compound & space group & case & experiment & functional & remark & calculated band gap [eV] \\
\hline
Sc$_{5}$Y$_{10}$TlK$_{14}$S$_{30}$ & C2 & - & - & HSE06 & - & 3.09 \\
KLuO2 & R-3m & - & - & HSE06 & - & 5.55 \\
D019 Ir$_{3}$Mo & - & under uniaxial strain of -1.5% in the [1$\bar{1}$00] direction & - & HSE06 & - & 0.00 \\
Ni6Al5Pb & Cmmm & - & - & WC & - & 0.00 \\
TaYO$_{4}$ & P2$_{1}$ & - & TaYO4 (phase not stated): optical gap = 5.2 eV (luminescence excitation spectrum) & HSE06@PBE & - & 5.03 \\
AlGaMgTe$_{4}$ & I$\bar{4}$ & - & - & HSE06 & - & 2.24 \\
LiSm9Ir4O24 & I41 & - & - & HSE06 & 4f levels left out & 1.70 \\
AlAuS$_{2}$ & R$\bar{3}$m & - & - & r2SCANh & - & 2.58 \\
AlPt$_{12}$Mo$_{3}$ & P4/mmm & at the lattice parameters of Cr$_{3}$Pt$_{12}$Al & - & HSE06 & - & 0.00 \\
C$_{13}$H$_{10}$BrN$_{3}$O$_{2}$ & P$\bar{1}$ & - & - & HSE06 & - & 3.87 \\
LuCuPbSe3 & Cmcm & - & - & HISS & - & 2.21 \\
Au$_{3}$Sb & Pmmn & - & - & HSE06 & - & 0.00 \\
IrDySi$_{3}$ & I4mm & under uniaxial strain of +1% in the [100] direction & - & PBEsol & - & 0.00 \\
SnHgAgLiS$_{3}$Te & Cc & - & - & PBEsol & - & 0.00 \\
Sn$_{4}$Se$_{3}$SC$_{4}$N$_{4}$F$_{4}$ & Pm & (001) biaxial strain, ε = +1.5% & - & evGW0@r2SCAN & - & 4.24 \\
C$_{15}$H$_{17}$NO$_{2}$ & P2$_{1}$ & - & - & r2SCAN+rVV10 & - & 3.69 \\